CsRb2CdH5 (space group I4/mcm, No. 140), Rb self-interstitial, Δμ from equilibrium with the host's decomposition products by r2SCAN with HSE06 band edges → formation energy with Fermi level in mid gap 1.43 eV
BaAg2S2 (space group P-3m1, No. 164) by r2SCAN → field gradient Vzz (Ag) 0.82 ×10²¹ V/m², field gradient's asymmetry (Ag) 0.00, field gradient Vzz (Ba) -1.80 ×10²¹ V/m², field gradient's asymmetry (Ba) 0.00, quadrupole coupling size (Ba) 10.3 MHz, highest NQR line (Ba) 5.14 MHz
Ru2HfIn (space group P4/mmm, No. 123) by r2SCAN → permittivity at 633 nm (ε1) 14, permittivity at 633 nm (ε2) 16
Mg6IrAu5 (space group Cmmm, No. 65) by r2SCAN → absorption of a small sphere in water (400 to 700 nm) 13 μm²/μm³, absorption of a small sphere in water (700 to 1350 nm) 2.7 μm²/μm³
YRhBi (space group Pnma) by r2SCAN → colour CIELAB (L*) 71, colour CIELAB (a*) 0.00, colour CIELAB (b*) -1, colour CIELAB (C*) 1
non-crystalline Sb40Se60 (at.%) by r2SCAN+rVV10 (remark: a learned potential made the glass; its conductivities tend to be high) → Cahill-Pohl minimum thermal conductivity at 300 K 0.26 W/(m K), Cahill-Pohl minimum thermal conductivity at high temperature 0.26 W/(m K), longitudinal speed of sound 2.22 km/s, transverse speed of sound 1.17 km/s
YNi on c-BN(001) by r2SCAN → interface energy 2.37 J/m²
RbCdPuS3 (space group P21/m) by r2SCAN+rVV10 → energy above hull 62 meV/atom, cohesive energy 4.02 eV/atom, density 5.16 g/cm³, formation energy with spin-orbit coupling -1.487 eV/atom
Ce2Ni2In (space group P4/mbm, No. 127) by r2SCAN → unscreened plasma energy of free electrons 2.63 eV, least unscreened plasma energy over polarisations 2.45 eV, lowest plasmon 13.13 eV, sunlight absorbed by an opaque piece 42 %, daylight through a 10 nm film 22 %, width of hyperbolic range 0.00 eV
AgCuZnSnTe4 (space group I-4) by HSE06+SOC → electron mass in the lightest direction 0.16 m_e, electron mass in the heaviest direction 0.19 m_e, electron density of states mass 0.17 m_e, effective density of conduction states at 300 K 1.8e+18 per cm³, hole mass 0.41 m_e, hole mass in the lightest direction 0.41 m_e
Ru2Si on Si(111), with segregated F by r2SCAN with HSE06 band edges (remark: this method failed its lab check) → electron barrier 0.60 eV, hole barrier 0.52 eV
BaAgSeF (space group P4/nmm, No. 129) by r2SCAN → isochoric specific heat at 298 K 0.279 J/(g K)
TiNiCuZn (space group F-43m, No. 216) by r2SCAN → electrons per atom (filled shells, Ti 3d) 3.1, band centre from the Fermi level (filled shells, Ti 3d) -2.11 eV, electrons per atom (filled shells, Ni 3d) 8.9, band centre from the Fermi level (filled shells, Ni 3d) -2.06 eV, electrons per atom (filled shells, Cu 3d) 9.7, band centre from the Fermi level (filled shells, Cu 3d) -3.62 eV
delafossite CuGaO2 (space group R-3m, No. 166), Ga vacancy defect by r2SCAN with HSE06 band edges (remark: further charges may be stable) → unpaired electrons (charge -1) 2, unpaired electrons (charge -2) 1, unpaired electrons (charge -3) 0.00
V2AlC(0001)/cubic ZnS(111)A interface by r2SCAN+rVV10 → shortest distance across 2.26 Å
CH3NH3AsO2·H2O (space group P21, No. 4) by HSE06 → electronic permittivity 2.52, refractive index 1.59, birefringence 0.103, reflectance below the gap 0.051, electronic polarisability 10.3 Å³ per formula unit